First-principles data

Compound  Space group  Theory  Remark  Result
CoPt3Ni4  C2  DFT-HSE06  another spin order may be lower  magnetic moment 6.94 μB/formula unit
YRhSi2  Cmcm  DFT-r2SCAN  -  magnetic moment 0.00 μB/formula unit
Mo7Se20  P3  r2SCAN+rVV10  -  magnetic moment 0.00 μB/formula unit
Sr2Si3O8  P2_1  DFT-HSE06  -  magnetic moment per formula unit 0.00 μB